Calculated properties

* YCo2NiGa4 (#166): DFT-r2SCAN density of electronic states at εF 0.36 per eV per atom
* Zr2Ga (P63/mmc): DFT-r2SCAN density of electronic states at εF 0.94 per eV per atom
* MoNi6Sb (#25): DFT-r2SCAN density of electronic states at εF 0.74 per eV per atom
* La3Cu4P4 (#71): DFT-r2SCAN density of electronic states at εF 0.46 per eV per atom
* VNiIr (Cm): DFT-r2SCAN density of electronic states at εF 0.72 per eV per atom
* BiMgRh2O6 (#146): DFT-r2SCAN density of electronic states at εF 0.43 per eV per atom
* Y2Zn2In3 (#63): DFT-r2SCAN density of electronic states at εF 0.26 per eV per atom
* Sr2Zn4SnGe3 (#115): DFT-r2SCAN density of electronic states at εF 0.16 per eV per atom
* Ba2AuGa3Al4 (#115): DFT-r2SCAN density of electronic states at εF 0.39 per eV per atom
* ThCo9Si2 (I41/amd): DFT-r2SCAN density of electronic states at εF 0.68 per eV per atom
* Ti5AlGe3 (#193): DFT-r2SCAN density of electronic states at εF 0.66 per eV per atom
* Sc2Ru3Ir (#194): DFT-r2SCAN density of electronic states at εF 0.82 per eV per atom
* Sr2RuAuN (#123): DFT-r2SCAN density of electronic states at εF 0.32 per eV per atom
* Ba2CuAuSb2 (#187): r2SCAN+rVV10 density of electronic states at εF 0.047 per eV per atom
* K3SrAc2O6 (#12): DFT-r2SCAN density of electronic states at εF 0.46 per eV per atom
* AmPN3 (C2221): DFT-r2SCAN density of electronic states at εF 0.11 per eV per atom
* Ca2ScPt4Si3 (P-4m2): DFT-r2SCAN density of electronic states at εF 0.43 per eV per atom
* YRuGe (#139): DFT-r2SCAN density of electronic states at εF 0.38 per eV per atom
* La2ZnIn3 (#69): DFT-r2SCAN density of electronic states at εF 0.62 per eV per atom
* TiVMoGa (#216): DFT-r2SCAN density of electronic states at εF 0.42 per eV per atom
* Ba3RhGa3 (C2/m): DFT-r2SCAN density of electronic states at εF 0.64 per eV per atom
* Ca2PtAl4Ge2 (#139): DFT-r2SCAN density of electronic states at εF 0.19 per eV per atom
* Cs5Mn2S6 (#15): r2SCAN+rVV10 density of electronic states at εF 0.64 per eV per atom
* MnFe4Si3 (#38): DFT-r2SCAN density of electronic states at εF 0.60 per eV per atom